Simulation summary

Compound	Space group	Functional	Modulus of rigidity [GPa]	Young modulus [GPa]	Poisson's ratio ν	Volumetric mass density [g/cc]	B [GPa]	Universal anisotropy index (5G_V/GR + KV/KR − 6)
AuMoNb₂	#123	r2SCAN	55.5	153	0.37	11.5	201	0.15